{"compound": "USb2", "space_group": "P4/nmm", "method": "DFT-LDA", "magnetic moment [μ_B/atom]": 0.00}
{"compound": "LiCd2InSe4", "space_group": "I-42m, tetragonal", "method": "DFT (PBEsol)", "density [g/cm3]": 5.081, "nearest-neighbor distance averaged over all atoms [angstrom]": 2.567, "lattice parameter a [angstrom]": 6.030, "lattice parameter c [angstrom]": 11.91, "mean distance between the lithium site and the 4 closest atoms [angstrom]": 2.534}
{"compound": "CsUMoO6", "space_group": "Imma", "method": "HSE06 hybrid DFT", "computed energy band gap [eV]": 0.26}
{"compound": "CaC2-type LuC2", "space_group": "I4/mmm", "method": "r2SCAN meta-GGA", "median phonon energy weighted by contribution to the resistivity at 77 K [meV]": 10}